Calculated properties

AM05 run on scandium copper germanide (Sc2Cu6Ge) (C2/m), [100] axis strained by +3%, remaining dimensions unchanged finished: electronic density of states near the Fermi level (within about 0.2 eV) = 0.561 states/eV per atom
r2SCAN+rVV10 run on Zr-Au-Cu compound ZrAuCu4 (F-43m) finished: electronic density of states near the Fermi level (within about 0.2 eV) = 0.527 states/eV per atom
LDA run on Nb-Ni-Pt compound Nb2NiPt (P2/m), biaxial ε_∥ = +1.5%, (001) plane finished: electronic density of states near the Fermi level (within about 0.2 eV) = 0.992 states/eV per atom
HISS run on tau-MnAl (P4/mmm), +1% uniaxial strain along [100] finished: electronic density of states near the Fermi level (within about 0.2 eV) = 0.311 states/eV per atom, spin polarisation near the Fermi level = -6.31 %, largest single-site spin moment (m_max) = 4.351 Bohr magnetons; vs measured: unstrained MnAl (τ, P4/mmm): ordered moment 1.94 μB (for Mn)
PBEsol run on In2Te (Fmm2), +5.4% shear strain between [100] and [010] finished: electronic density of states near the Fermi level (within about 0.2 eV) = 0.379 states/eV per atom, average Fermi velocity = 7.777 10⁵ m/s, energy relative to the unstrained structure = 7.470 meV per atom, shear component of the stress tensor = 1.447 GPa
PBEsol run on Ni2CoCuIn2 (P3m1), -1.5% biaxial strain in the (0001) plane finished: electronic density of states near the Fermi level (within about 0.2 eV) = 0.644 states/eV per atom, spin polarisation near the Fermi level = -7.93 %, largest single-site spin moment (m_max) = 0.606 Bohr magnetons, energy relative to the unstrained structure = 6.986 meV per atom, half-trace of the in-plane stress tensor (compression negative) = -5.026 GPa
HISS run on Mg-Ti-Al compound Mg3Ti4Al (P4/mmm), using the Mg3Sc4Al cell parameters finished: electronic density of states near the Fermi level (within about 0.2 eV) = 0.534 states/eV per atom, spin polarisation near the Fermi level = 5.97 %, largest single-site spin moment (m_max) = 1.629 Bohr magnetons
r2SCAN+SOC run on Y2PdTe (R3m) finished: electronic density of states near the Fermi level (within about 0.2 eV) = 0.362 states/eV per atom, average Fermi velocity = 3.423 10⁵ m/s